Task: estimate the DFT-r2SCAN result for BaVO$_{6}$As [#14] (temp. 600 K).
Answer: frequency at 50% cumulative lattice thermal conductivity 41 cm-1 and frequency at 90% cumulative lattice thermal conductivity 269 cm-1

Task: estimate the r2SCAN+U result for CaFe3O(PO4)3 [P21/m] (at 300 K).
Answer: frequency at 50% cumulative lattice thermal conductivity 63 cm-1 and frequency at 90% cumulative lattice thermal conductivity 191 cm-1

Task: estimate the DFT-r2SCAN result for Hf$_{4}$Ca$_{4}$O$_{11}$ [#6] (temp. 600 K).
Answer: frequency at 50% cumulative lattice thermal conductivity 56 cm-1 and frequency at 90% cumulative lattice thermal conductivity 295 cm-1

Q: What does r2SCAN+rVV10 give for Ru$_{2}$K$_{4}$OCl$_{10}$ [#139] (temp. 300 K)?
A: The frequency at 50% cumulative lattice thermal conductivity is 31 cm-1.

Task: estimate the r2SCAN+rVV10 result for Mo$_{2}$CrSe$_{2}$S$_{4}$ [#160] (temp. 600 K).
Answer: frequency at 50% cumulative lattice thermal conductivity 99 cm-1 and frequency at 90% cumulative lattice thermal conductivity 167 cm-1

Q: What does DFT-r2SCAN give for PtHoSb [#216] (temp. 300 K)?
A: The frequency at 50% cumulative lattice thermal conductivity is 55 cm-1 and the frequency at 90% cumulative lattice thermal conductivity is 130 cm-1.

Q: What does r2SCAN+rVV10 give for VTaAg$_{6}$S$_{8}$ [#115] (temp. 300 K)?
A: The frequency at 50% cumulative lattice thermal conductivity is 21 cm-1 and the frequency at 90% cumulative lattice thermal conductivity is 43 cm-1.

Task: estimate the r2SCAN+U result for HfMnSr$_{2}$O$_{6}$ [#12] (temp. 300 K).
Answer: frequency at 50% cumulative lattice thermal conductivity 117 cm-1 and frequency at 90% cumulative lattice thermal conductivity 375 cm-1

Q: What does DFT-r2SCAN give for SrCaZnP2 [Cmc21] (at 600 K)?
A: The frequency at 50% cumulative lattice thermal conductivity is 52 cm-1 and the frequency at 90% cumulative lattice thermal conductivity is 141 cm-1.

Q: What does DFT-r2SCAN give for hP12-WB2 [P63/mmc] (at 600 K)?
A: The frequency at 50% cumulative lattice thermal conductivity is 111 cm-1 and the frequency at 90% cumulative lattice thermal conductivity is 187 cm-1.

Task: estimate the DFT-r2SCAN result for CaGeSeO$_{6}$ [#149] (temp. 600 K).
Answer: frequency at 50% cumulative lattice thermal conductivity 101 cm-1 and frequency at 90% cumulative lattice thermal conductivity 254 cm-1

Task: estimate the DFT-r2SCAN result for CaTeO$_{4}$ [#60] (temp. 600 K).
Answer: frequency at 50% cumulative lattice thermal conductivity 56 cm-1 and frequency at 90% cumulative lattice thermal conductivity 197 cm-1

Q: What does DFT-r2SCAN give for Tm$_{3}$NdS$_{6}$ [#11] (temp. 300 K)?
A: The frequency at 50% cumulative lattice thermal conductivity is 44 cm-1 and the frequency at 90% cumulative lattice thermal conductivity is 101 cm-1.

Task: estimate the r2SCAN+U result for TiMnSr$_{4}$O$_{8}$ [#65] (temp. 600 K).
Answer: frequency at 50% cumulative lattice thermal conductivity 75 cm-1 and frequency at 90% cumulative lattice thermal conductivity 354 cm-1

Q: What does DFT-r2SCAN give for BiGd$_{3}$O$_{7}$ [#63] (temp. 300 K)?
A: The frequency at 50% cumulative lattice thermal conductivity is 47 cm-1 and the frequency at 90% cumulative lattice thermal conductivity is 288 cm-1.

Task: estimate the r2SCAN+U+rVV10 result for VS$_{2}$O$_{8}$ [#12] (temp. 300 K).
Answer: frequency at 50% cumulative lattice thermal conductivity 71 cm-1 and frequency at 90% cumulative lattice thermal conductivity 340 cm-1

Q: What does DFT-r2SCAN give for In2O3 [Pbca] (at 300 K)?
A: The frequency at 50% cumulative lattice thermal conductivity is 61 cm-1 and the frequency at 90% cumulative lattice thermal conductivity is 152 cm-1.

Q: What does DFT-r2SCAN give for Mg$_{3}$NF$_{3}$ [#221] (temp. 300 K)?
A: The frequency at 50% cumulative lattice thermal conductivity is 113 cm-1 and the frequency at 90% cumulative lattice thermal conductivity is 268 cm-1.

Task: estimate the r2SCAN+U result for CoMgCuF$_{6}$ [#15] (temp. 300 K).
Answer: frequency at 50% cumulative lattice thermal conductivity 75 cm-1 and frequency at 90% cumulative lattice thermal conductivity 218 cm-1

Task: estimate the r2SCAN+U result for TiNiO$_{3}$ [#161] (temp. 600 K).
Answer: frequency at 50% cumulative lattice thermal conductivity 95 cm-1 and frequency at 90% cumulative lattice thermal conductivity 248 cm-1

Task: estimate the DFT-r2SCAN result for TiAs$_{2}$O$_{7}$ [#15] (temp. 600 K).
Answer: frequency at 50% cumulative lattice thermal conductivity 66 cm-1 and frequency at 90% cumulative lattice thermal conductivity 242 cm-1

Q: What does DFT-r2SCAN give for Zr2Pd2GaSb [I-42d] (at 600 K)?
A: The frequency at 50% cumulative lattice thermal conductivity is 61 cm-1 and the frequency at 90% cumulative lattice thermal conductivity is 129 cm-1.

Task: estimate the DFT-r2SCAN result for Na2PtC2 [P-3m1] (at 300 K).
Answer: frequency at 50% cumulative lattice thermal conductivity 61 cm-1 and frequency at 90% cumulative lattice thermal conductivity 487 cm-1

Q: What does DFT-r2SCAN give for Cu$_{2}$YKO$_{4}$ [#123] (temp. 300 K)?
A: The frequency at 50% cumulative lattice thermal conductivity is 88 cm-1 and the frequency at 90% cumulative lattice thermal conductivity is 270 cm-1.